Computed values

Compound	Symmetry	Functional	Bulk elastic modulus [GPa]
HfTaAl₂	P4/mmm	DFT-PBEsol	139
AgIn₅Se₈	P4̄2m	r²SCAN+rVV10	34
In₃Te	Imma	r²SCAN+rVV10	37
Pd3Cu2Ag	P-3m1	SevenNet-0 (machine-learned potential)	144
PtPd2Cd	P4/mmm	DFT-PBEsol	187
FeCo2Si6	Cmcm	DFT-r2SCAN	183
Sr₂NiGe	R3m	r²SCAN+rVV10	27
MgZrZn₁₁	C2/m	DFT-r2SCAN	95
Hf₂Mn₃Ni	R3̄m	DFT-r2SCAN	113
Ba₄OF₆	P6₃mc	DFT-r2SCAN	45
KTlSe₃	Cmc2₁	DFT-PBEsol	23
YPdSi₂	Pnma	DFT-r2SCAN	122